{"formula": "BaHg4In2Ge2", "sg": "P4/mmm", "case": "wavelength: 532, thickness: 10", "xc": "PBEsol", "smallest eigenvalue of the plasma frequency tensor [eV]": 4.84, "R at 532 nm [%]": 72, "quasi-static Q_LSPR (−ε1/ε2) at 532 nm": 0.90, "L* value": 88, "a* value": 0.00, "CIELAB b*": 3}
{"formula": "ZrI2Cl", "sg": "#63", "xc": "r2SCAN+rVV10", "smallest eigenvalue of the plasma frequency tensor [eV]": 0.49, "total solar absorptance of a smooth, flat surface [%]": 74, "quasi-static Q_LSPR (−ε1/ε2) at 633 nm": 0.00, "R at 633 nm [%]": 12, "luminous transmittance in daylight (10 nm film) [%]": 92, "reflectance difference between polarizations at 633 nm [points]": 18}
{"formula": "PtAlSi", "sg": "F-43m", "case": "wavelength: 633, thickness: 10", "xc": "PBEsol", "smallest eigenvalue of the plasma frequency tensor [eV]": 7.11, "R at 633 nm [%]": 50, "quasi-static Q_LSPR (−ε1/ε2) at 633 nm": 0.81, "L* value": 60, "a* value": 19, "CIELAB b*": -4}
{"formula": "PtZrSr", "sg": "#216", "xc": "r²SCAN", "smallest eigenvalue of the plasma frequency tensor [eV]": 4.24, "total solar absorptance of a smooth, flat surface [%]": 46, "quasi-static Q_LSPR (−ε1/ε2) at 633 nm": 0.74, "R at 633 nm [%]": 61, "luminous transmittance in daylight (10 nm film) [%]": 50}
{"formula": "CaNiBN", "sg": "P4/nmm", "xc": "r2SCAN+rVV10", "smallest eigenvalue of the plasma frequency tensor [eV]": 0.89}
{"formula": "OsBaO3", "sg": "#221", "xc": "r²SCAN", "smallest eigenvalue of the plasma frequency tensor [eV]": 0.54, "total solar absorptance of a smooth, flat surface [%]": 57, "quasi-static Q_LSPR (−ε1/ε2) at 633 nm": 0.00, "R at 633 nm [%]": 29, "luminous transmittance in daylight (10 nm film) [%]": 93, "reflectance difference between polarizations at 633 nm [points]": 71}
{"formula": "CuBaGe", "sg": "#194", "xc": "r²SCAN", "smallest eigenvalue of the plasma frequency tensor [eV]": 1.97, "total solar absorptance of a smooth, flat surface [%]": 45, "quasi-static Q_LSPR (−ε1/ε2) at 555 nm": 0.43, "R at 555 nm [%]": 59, "reflectance difference between polarizations at 555 nm [points]": 30}